DFT results

We ran r²SCAN on tetragonal hafnium titanate [No. 113] and found that its unit cell volume is 137.0 Å³ and its number of atoms in the cell is 12. We ran MACE-MPA-0 (machine-learned potential) on monoclinic SnSi$_{4}$ [No. 8] and found that its volume of the conventional unit cell (20 atoms) is 463.4 Å³ and its volume per atom is 23.17 Å³. We ran PBEsol on TaCrGe [P-62m] and found that its unit cell volume (Z = 3) is 128.1 Å³ and its volume per atom is 14.23 Å³. When orthorhombic HfWTi$_{2}$O$_{8}$ [No. 21] is calculated with PBEsol, the unit cell volume is 296.5 Å³, the number of formula units Z is 2 and the volume per atom is 12.35 Å³. When Sc3PtCuAgSn2Sb [P3m1] is calculated with r²SCAN, the volume of the unit cell is 191.7 Å³ and the number of formula units Z is 1. We ran r2SCAN+rVV10 on monoclinic As$_{2}$Te$_{2}$Se [No. 14] and found that its volume of the unit cell is 584.2 Å³ and its number of formula units Z is 4. We ran PBEsol on cubic K$_{2}$NbSbO$_{6}$ [No. 225] and found that its cell volume is 503.9 Å³ and its number of formula units Z is 4. We ran PBEsol on HfNbRuNi [P4mm] and found that its unit cell volume (4 atoms) is 61.36 Å³ and its volume per atom is 15.34 Å³. We ran r²SCAN on monoclinic LuMoO$_{4}$(OH) [No. 14] and found that its cell volume is 379.5 Å³, its number of atoms in the cell is 32 and its volume per atom is 11.86 Å³. When HfZrRuCo [F-43m] is calculated with PET-OMat-S (machine-learned potential), the unit-cell volume is 268.1 Å³ and the number of formula units Z is 4. When rhombohedral MgCdSn$_{2}$O$_{6}$ [No. 146] is calculated with r²SCAN, the unit-cell volume (hexagonal axes) is 363.6 Å³ and the number of formula units Z is 3. When monoclinic SnPbSi$_{6}$C$_{4}$Ge$_{4}$ [No. 6] is calculated with PET-MAD-S 1.6 (machine-learned potential), the unit-cell volume is 268.2 Å³ and the number of atoms in the cell is 16. When tetragonal PaRe$_{2}$ [No. 141] is calculated with r²SCAN, the volume of the unit cell is 223.6 Å³, the number of formula units Z is 4 and the volume per atom is 18.63 Å³. When B2 ScZn [No. 221] is calculated with r²SCAN, the conventional cell volume is 37.03 Å³ and the number of formula units Z is 1. We ran r²SCAN on α-silver gallate and found that its unit-cell volume (hexagonal axes, 12 atoms) is 143.6 Å³ and its volume per atom is 11.97 Å³. We ran HSE06 on Ca2Ag3Au3Ga4 [Imm2] and found that its volume of the conventional unit cell (Z = 2) is 475.7 Å³. When rhombohedral LaSn$_{2}$BiO$_{6}$ [No. 148] is calculated with PET-OMat-S (machine-learned potential), the volume of the unit cell (hexagonal axes, Z = 3) is 528.6 Å³. When orthorhombic SnSiO$_{4}$ [No. 22] is calculated with PBE, the cell volume V is 853.8 Å³ and the number of formula units Z is 8. When cubic Pd$_{3}$VTe$_{4}$ [No. 215] is calculated with PBE, the volume of the unit cell is 230.0 Å³ and the number of formula units Z is 1. We ran r2SCAN+rVV10 on hexagonal AgScSe$_{2}$ [No. 186] and found that its unit-cell volume (Z = 2) is 187.2 Å³. We ran PBEsol on Mg2ZrTiO6 [I4mm] and found that its unit cell volume is 266.0 Å³ and its number of formula units Z is 2. We ran revPBE on gallium monophosphide and found that its cell volume V is 173.5 Å³, its number of atoms in the cell is 8 and its volume per atom is 21.68 Å³. We ran PBEsol on trigonal CrMoN$_{2}$ [No. 164] and found that its unit cell volume is 35.43 Å³ and its number of formula units Z is 1. We ran PET-OMat-S (machine-learned potential) on hexagonal TiNbSiC [No. 187] and found that its unit-cell volume (8 atoms) is 108.1 Å³.